## Ba7Cl2F12 (P-6), electrons in the conduction band
r2SCAN + SOC results
peak τ-scaled power factor σS²/τ at 300 K: 3.5 ×10¹⁰ W/(m K² s)
peak τ-scaled power factor σS²/τ at 600 K: 9.2 ×10¹⁰ W/(m K² s)
peak τ-scaled power factor σS²/τ at 900 K: 14 ×10¹⁰ W/(m K² s)

## SrSc(PO4)2 (C2/m)
r2SCAN results
me* (DOS): 1.8 m0
CB effective density of states at 300 K: 6e+19 cm^-3
energy distance to the next-lowest conduction band with the same spin orientation: 4.31 eV
separation between the spin-up and spin-down conduction band minima: 4.05 eV
hole effective mass mh*: 2.2 m0
mh* (DOS): 2.7 m0

## ReO2F3 (P21/c)
LDA results
theoretical max. energy gap near EF: 3.611 eV
theoretical HOMO-LUMO gap: 3.611 eV

## LiHoO2 (P21/c), at 600 K
r2SCAN results
cubic force at classical thermal amplitudes (% of harmonic): 23
Γ_4ph as a percentage of Γ_total for heat-carrying phonons: 9
percentage contribution of tunneling to thermal conductivity: 18